First-principles data

Calculations on LaSnH (P4/nmm) with r2SCAN meta-GGA yield a crystal density of 5.91 g/cm3, a cohesive energy per atom of 3.71 eV per atom and a N(E_F) of 0.656 per eV per atom.

With RPBE, we obtain for a (010)-oriented surface of Ca2Rh5B4 (No. 69) an energy of nitrogen adsorption with the revised Perdew–Burke–Ernzerhof (RPBE) functional of -0.64 eV.

With r²SCAN+rVV10, we obtain for BaBeO2 (No. 140) a ΔH_f of -2.73 eV per atom.

Calculations on the (110) surface of YAuPb (F-43m) (11.9 Å film) with DFT (PBE) yield a work function φ of 3.58 eV.

With r2SCAN meta-GGA, we obtain for L12 PtCu3 a B_0 of 190 GPa.

With r2SCAN meta-GGA, we obtain for CsSnVO4 (No. 156) a crystal density of 3.74 g/cm3, a ΔE vs. competing phases of 13 meV atom⁻¹ and a cohesive energy per atom of 5.07 eV per atom.

With r²SCAN+rVV10, we obtain for inverse perovskite K3AuO a magnetic moment per atom of 0.00 Bohr magnetons per atom.

Calculations on PtBiSb (No. 198) with r²SCAN+rVV10 yield a magnetic moment per atom of 0.00 Bohr magnetons per atom.